First-principles data

According to HSE06, Zr2Ni2InSb [I-42d, tetragonal] has a calculated minimum direct band gap of 0.57 eV, a calculated E_g^SOC of 0.57 eV and a calculated lowest direct energy gap with spin–orbit effects of 0.57 eV.
According to r2SCAN+D3(BJ)-ATM, an Au substitutional on Zn (4-fold site) in Zn2VO4 [Imma, orthorhombic] (1-in-8 replacement) has a substitution energy E_sub of 4.3 eV.
According to r2SCAN + SOC, Co5SiB2 [I4/mcm, tetragonal] has a spin magnetisation of 0.85 T.
According to r2SCAN, Y4PtPSe2 [P2/m] has a calculated VBM–CBM gap of 0.0 eV.
At the PBEsol level, ZrV2CN2 [Imm2] shows a formation energy of -1.1 eV per atom.
At the r2SCAN level, Hf7TiO16 [P1, triclinic] shows an explicit (electron-phonon) part of the temperature derivative of the energy gap at room temperature of -0.61 meV/K, a fixed-lattice el-ph contribution to ΔE_g(ZPR) of -846 meV and an electron-phonon renormalization of the band gap at room temperature (fixed lattice) of -965 meV.
According to r2SCAN+rVV10, TlCuSbBr6 [C2, monoclinic] has an E_hull of 59 meV atom⁻¹, a cohesive energy E_c of 2.62 eV per atom, a D_calc of 4.90 g/cm3 and an energy of formation including the spin-orbit interaction of -0.576 eV per atom.
According to r2SCAN with HSE06 band edges, a native O interstitial in Zn2OS [I-42d, tetragonal] has an unpaired electron number in the q = +1 state of 1 and an unpaired electron number in the q = 0 state of 0.00.
At the r2SCAN level, a dilute La solute on Ti's site in rock-salt TiC [Fm-3m] shows a ΔH_soln (at solute saturation) of 5.95 eV and a volume change of the host lattice of 18.0 Å³ per solute atom.
At the r2SCAN+rVV10 with HSE06 band edges level, a Te monovacancy in tetradymite-type Bi2Te2Se [R-3m, rhombohedral] (remark: further charges may be stable) shows a zero-phonon line for hole capture in charge state 0 of 0.38 eV, a Franck–Condon shift for hole capture at charge 0 of 0.31 eV, an avg. phonon energy (h⁺ capture at q = 0) of 7 meV, a lower limit of the Huang-Rhys parameter for hole capture at q = 0 of 45.5 and a classical energy barrier for hole capture by multiphonon emission at charge 0 of 0.00 eV.
At the r2SCAN level, Ag8Al [I4/mmm, tetragonal] shows a 11 component of the elastic stiffness tensor in Voigt notation of 163 GPa, a 12 component of the elastic stiffness tensor in Voigt notation of 61.5 GPa, a 13 component of the elastic stiffness tensor in Voigt notation of 95.5 GPa, a 33 component of the elastic stiffness tensor in Voigt notation of 126 GPa, a 44 component of the elastic stiffness tensor in Voigt notation of 46.7 GPa and a 66 component of the elastic stiffness tensor in Voigt notation of 14.3 GPa.
At the r2SCAN+rVV10 level, Y2N [P-3m1, trigonal] shows a largest local spin moment inside an integration sphere of 0.13 μ_B.
At the r2SCAN level, Ni2RhIr2 [Cmcm] shows a volume per atom of 13 Å³/atom.
According to r2SCAN with HSE06 band edges, a Sn substitutional on In in Cu2InAlS4 [I-4, tetragonal] has a FWHM at room temperature of the luminescence from hole capture by a centre of charge 0 of 0.36 eV.
According to r2SCAN, Rb5Au2I [I4/mcm, tetragonal] has a μ_0M of 0.031 T and an electron spin polarisation at ε_F of 15 %.
At the r2SCAN level, Y6CTe3S2 [C2/m] shows an unscreened Drude plasma frequency ħω_p of 3.26 eV, a minimum unscreened plasma energy over polarizations of 2.18 eV, an energy of the lowest-lying plasmon of 16.45 eV, a solar absorptance of an opaque sample of 60 %, a visible light transmittance of a 10 nm film of 46 % and a spectral width of the hyperbolic regime of 0.18 eV.
At the r2SCAN+rVV10 level, CsDyZnSe3 [Cmcm, orthorhombic] (at 600 kelvin) shows an a-axis κ_ph within one 100 nm crystallite of 1.1 W m⁻¹ K⁻¹, a single-grain lattice thermal conductivity κ_l (b axis, 100 nm grain) of 0.30 W m⁻¹ K⁻¹ and a grain-interior phonon thermal conductivity parallel to c at 100 nm grain size of 0.66 W m⁻¹ K⁻¹.
At the r2SCAN level, Hf2Ni2Cu3 [C2/m] shows a L* of 78, an a* coordinate in CIELAB color space of 1, a CIE 1976 b* coordinate of 2 and a chroma C* of 2.
According to r2SCAN, Ca2PtCu3Ga4 [P-4m2] has an average Bader volume per Ca atom of 13.7 Å^3, an average Bader volume per Pt atom of 24.8 Å^3, an average Bader volume per Cu atom of 17.4 Å^3 and an average Bader volume per Ga atom of 18.0 Å^3.
At the AM05 level, ZrNi2Si2 [I4/mmm] shows an electronic density of states near the Fermi level (within about 0.2 eV) of 0.581 states/eV per atom.
According to r2SCAN+D4, VO2(IO3) [Cc, monoclinic] has a magnetization M of 0.0 μB/atom.
At the HSE06 level, vacancy-assisted diffusion of substitutional Ga on Sc sites in Sc2O3 (scandium oxide) [Ia-3, cubic] (bixbyite, charge state -3) shows a ΔE_m for 3D migration of 2.29 eV and a highest solute-jump saddle-point energy E_sp of 1.74 eV.
At the r2SCAN level, BaMgRu2O8 [P-3, trigonal] shows an energy separation to the next valence band of the same spin of 0.00 eV.
According to r2SCAN+rVV10, Sb2Te2S [R-3m, rhombohedral] has a volume per atom of 30 Å³/atom.
At the r2SCAN+rVV10 level, Cs2CuBr3 [C2/c, monoclinic] shows a zz component of the Cs electric-field-gradient tensor in its principal axis system of 5.42 ×10²¹ V/m², a Cs-site field-gradient asymmetry parameter of 0.14, a modulus of the cesium nuclear quadrupole coupling e²Qq/h of 0.450 MHz, a highest pure quadrupole resonance frequency of cesium of 0.096 MHz, a zz component of the Cu electric-field-gradient tensor in its principal axis system of 10.9 ×10²¹ V/m² and a Cu-site field-gradient asymmetry parameter of 0.05.
At the r2SCAN level, TiCo4Ga [F-43m] shows a spectral position of the reflectivity minimum of 500 nm and a reflectivity at the dip of 55 %.
At the r2SCAN+rVV10 level, Ba4TeSeS2 [P2/m, monoclinic] (at 600 kelvin) shows a phonon thermal conductivity (κ_ph) of 1.6 W m⁻¹ K⁻¹, a lattice thermal conductivity κ_l in the absence of isotopic disorder of 1.6 W m⁻¹ K⁻¹, a lattice thermal conductivity at a grain size of 100 nm of 1.2 W m⁻¹ K⁻¹, a lattice thermal diffusivity (D_lat) of 1.4 mm²/s, a constant-volume heat capacity of 1.14 MJ/(m³ K) and a heat-capacity-weighted anharmonic linewidth (% of frequency) of 5.0.
According to MACE-MPA-0 (machine-learned potential), Co2V2Se3S3 [P-1, triclinic] (m/n superlattice, m = 2, n = 2) has a volume per atom of 17 Å³/atom.
At the PET-OMat-S (machine-learned potential) level, Ni5AuSn6 [R-3] (at 8 GPa) (remark: without LO-TO splitting) shows an ω_max(Γ) of 280 cm^-1.
At the r2SCAN level, LaAsO3 [R3m] shows a modulus of the arsenic nuclear quadrupole coupling e²Qq/h of 207 MHz, a highest pure quadrupole resonance frequency of arsenic of 103 MHz, a zz component of the O electric-field-gradient tensor in its principal axis system of 9.00 ×10²¹ V/m², an O-site field-gradient asymmetry parameter of 0.15, a modulus of the oxygen nuclear quadrupole coupling e²Qq/h of 5.57 MHz and a highest pure quadrupole resonance frequency of oxygen of 1.66 MHz.
According to r2SCAN shifted to the HSE06 gap, LaH(CN2) [P21/m, monoclinic] has a long-wavelength refractive index of 2.15, an electronic part of the relative permittivity (ε_el) of 4.64, a refractive index at a wavelength of 589 nm of 2.23, a double refraction at long wavelengths of 0.612, a birefringence value (Δn) at λ = 589 nm of 0.680 and an Abbe number (ν_d) of 22.
At the PBEsol+D3(BJ) level, K3Mg2ZnAs3O12 [C2, monoclinic] (remark: doubtful: it includes the strain energy of another functional's geometry) shows an enthalpy of mixing ΔH_mix from the I-4 end members KMgAsO4 and KZnAsO4 of -0.657 meV atom⁻¹.